{"compound": "BiAg3K3Sb", "space_group": "R3m", "method": "HSE06", "calculated E_g [eV]": 1.65}
{"compound": "LiScC2N4", "space_group": "C2/m", "method": "HSE06", "calculated E_g [eV]": 3.68}
{"compound": "SnF4", "space_group": "I4/mmm", "method": "HSE06", "calculated E_g [eV]": 5.67}
{"compound": "HfKCsCl6", "space_group": "F-43m", "method": "HSE06", "calculated E_g [eV]": 5.52}
{"compound": "Sr2LuIn3O8", "space_group": "Pmn21", "method": "an optimally tuned hybrid with spin-orbit coupling", "calculated E_g [eV]": 4.54}
{"compound": "PdTe2", "space_group": "P-3m1", "method": "LDA", "calculated E_g [eV]": 0.00, "experiment": "band gap = 0 eV (C6, a metal, no gap)"}
{"compound": "rhombohedral tetraaluminium tricarbide", "space_group": "R-3m", "system": "at 4 GPa", "method": "HSE06", "calculated E_g [eV]": 2.19, "experiment": "Al4C3 (R-3m) at ambient pressure: band gap = 3.0 eV (approximate value)"}
{"compound": "Ge5Si3", "space_group": "P3m1", "system": "-1.2% strain applied along the [0001] axis", "method": "GFN1-xTB (tight binding)", "remark": "doubtful: the gap is so narrow that the bands may be crossed or inverted", "calculated E_g [eV]": 0.06}
{"compound": "In(OH)3", "space_group": "R3c", "method": "r2SCAN", "calculated E_g [eV]": 3.57, "experiment": "In(OH)3 (Im-3): band gap = 5.17 eV"}
{"compound": "TiRb2NF3", "space_group": "Imm2", "method": "HSE06", "calculated E_g [eV]": 3.76}
{"compound": "Al2Te3 (dialuminum tritelluride)", "space_group": "R-3c", "method": "HSE06@PBE", "remark": "doubtful: the step to a band edge, which was taken from another method's bands, may not hold here", "calculated E_g [eV]": 0.75, "experiment": "Al2Te3 (phase not stated): band gap = 2.4 eV"}
{"compound": "Zr2CN", "space_group": "P4/mmm", "method": "LDA (VWN)", "calculated E_g [eV]": 0.00}